Calculated properties

Task: estimate the r2SCAN result for Mn31LiSi8B12(001) surface (Pm) (remark: on the LiMn3 side of (001), next to Mn).
Answer: dissociation barrier of adsorbed N2 (r2SCAN) 0.60 eV